Simulation summary

formula & space group & method & result & lab value \\
\hline
Li₃Fe₂O₆ & C2/m & r2SCAN+U & E_hull 90 meV per atom; DOS at the Fermi level 0.05 per eV per atom; bare electronic specific heat coefficient γ 1.4 mJ/(mol K²); density 3.80 g/cm^3 & - \\
La4AuGa12 & Im-3m & r²SCAN & E_hull 95 meV per atom; crystal binding energy relative to isolated atoms 3.73 eV atom⁻¹; DOS at the Fermi level 0.33 per eV per atom; bare electronic specific heat coefficient γ 13.3 mJ/(mol K²); density 7.42 g/cm^3; formation energy E_f calculated with spin–orbit coupling (SOC) -0.603 eV atom⁻¹ & - \\
CuAg₅ & Cm & r²SCAN & E_hull 66 meV per atom; crystal binding energy relative to isolated atoms 2.97 eV atom⁻¹; DOS at the Fermi level 0.26 per eV per atom; bare electronic specific heat coefficient γ 3.66 mJ/(mol K²); density 10.16 g/cm^3 & - \\
Y3NbAl8 & R3m & r²SCAN & E_hull 61 meV per atom; crystal binding energy relative to isolated atoms 4.45 eV atom⁻¹; DOS at the Fermi level 0.39 per eV per atom; bare electronic specific heat coefficient γ 10.9 mJ/(mol K²); density 4.20 g/cm^3 & - \\
NaAc₄Co₃O₁₂ & Im3̄ & r2SCAN+U & E_hull 22 meV per atom; DOS at the Fermi level 0.09 per eV per atom; bare electronic specific heat coefficient γ 4.2 mJ/(mol K²); density 8.87 g/cm^3; formation energy E_f calculated with spin–orbit coupling (SOC) -2.509 eV atom⁻¹ & - \\
NiZr₂S₄ & C2/m & r²SCAN & E_hull 86 meV per atom; crystal binding energy relative to isolated atoms 5.46 eV atom⁻¹; DOS at the Fermi level 0.27 per eV per atom; bare electronic specific heat coefficient γ 4.41 mJ/(mol K²); density 4.75 g/cm^3 & - \\
SrPd2Sb2 & P21/m & r²SCAN & E_hull 0.0 meV per atom; crystal binding energy relative to isolated atoms 3.85 eV atom⁻¹; DOS at the Fermi level 0.41 per eV per atom; bare electronic specific heat coefficient γ 4.80 mJ/(mol K²); density 7.69 g/cm^3; formation energy E_f calculated with spin–orbit coupling (SOC) -0.823 eV atom⁻¹ & SrPd2Sb2 (CaBe2Ge2 type, low-temperature superconducting phase (LSP), P4/nmm): Sommerfeld coefficient 13.1 mJ/(mol K²) (polycrystal, specific heat) \\
BaInSb & Pnma & r2SCAN+rVV10 & E_hull 0.0 meV per atom; crystal binding energy relative to isolated atoms 3.47 eV atom⁻¹; DOS at the Fermi level 0.08 per eV per atom; bare electronic specific heat coefficient γ 0.57 mJ/(mol K²); density 5.73 g/cm^3; formation energy E_f calculated with spin–orbit coupling (SOC) -0.920 eV atom⁻¹ & - \\
perovskite PbRuO3 & Pnma & r²SCAN & E_hull 103 meV per atom; crystal binding energy relative to isolated atoms 4.66 eV atom⁻¹; DOS at the Fermi level 0.27 per eV per atom; bare electronic specific heat coefficient γ 3.25 mJ/(mol K²); density 9.56 g/cm^3; formation energy E_f calculated with spin–orbit coupling (SOC) -1.064 eV atom⁻¹ & - \\
EuIrGe₃ & I4mm & r²SCAN & E_hull 0.0 meV per atom; crystal binding energy relative to isolated atoms 4.83 eV atom⁻¹; DOS at the Fermi level 0.46 per eV per atom; bare electronic specific heat coefficient γ 5.40 mJ/(mol K²); density 9.48 g/cm^3; formation energy E_f calculated with spin–orbit coupling (SOC) -0.637 eV atom⁻¹ & - \\
SrLa2Ag2 & Cmcm & r²SCAN & E_hull 45 meV per atom; crystal binding energy relative to isolated atoms 3.26 eV atom⁻¹; DOS at the Fermi level 0.96 per eV per atom; bare electronic specific heat coefficient γ 11.30 mJ/(mol K²); density 6.30 g/cm^3 & - \\
CoRh₂IrO₈ & P2/m & r2SCAN+U & E_hull 14 meV per atom; DOS at the Fermi level 0.41 per eV per atom; bare electronic specific heat coefficient γ 11.5 mJ/(mol K²); density 8.07 g/cm^3; formation energy E_f calculated with spin–orbit coupling (SOC) -1.060 eV atom⁻¹ & - \\